Task: estimate the r²SCAN result for LiErTa (P63/mmc) (remark: doubtful).
Answer: unit cell volume 123.4 Å³ and number of formula units Z 2

Q: What does r2SCAN+U give for Ba11VO13 (P4/mmm)?
A: The unit cell volume is 491.0 Å³, the number of atoms in the cell is 25 and the volume per atom is 19.64 Å³.

Task: estimate the r²SCAN result for Fe14AlGa (Cmmm).
Answer: cell volume V 382.2 Å³ and number of formula units Z 2

Q: What does r2SCAN+rVV10 give for AlGe5Bi2 (C2/m)?
A: The unit-cell volume (Z = 8) is 1654 Å³ and the volume per atom is 25.84 Å³.

Task: estimate the PBEsol result for K6SiTe (Pmmm).
Answer: unit cell volume (Z = 1) 432.8 Å³

Task: estimate the HSE06 result for HgRhF6 (R-3).
Answer: conventional cell volume (hexagonal axes, 24 atoms) 362.4 Å³

Task: estimate the BLYP result for MgCd2SeTe2 (P3m1).
Answer: cell volume V 210.5 Å³ and number of atoms in the cell 6

Q: What does r²SCAN give for MnRh4CuIn2 (P4/mmm)?
A: The unit-cell volume (Z = 1) is 119.4 Å³.

Task: estimate the r²SCAN result for CuAl2-type RhZr2.
Answer: cell volume V (12 atoms) 238.9 Å³

Task: estimate the OFR2 result for Pb4SnS4Se (R-3m).
Answer: volume of the unit cell (hexagonal axes) 779.4 Å³ and number of atoms in the cell 30

Q: What does r²SCAN give for tungsten digermanide (P6222)?
A: The unit-cell volume (Z = 3) is 135.6 Å³.

Task: estimate the TPSS result for tungsten mononitride (Cm).
Answer: unit-cell volume 87.38 Å³ and number of formula units Z 4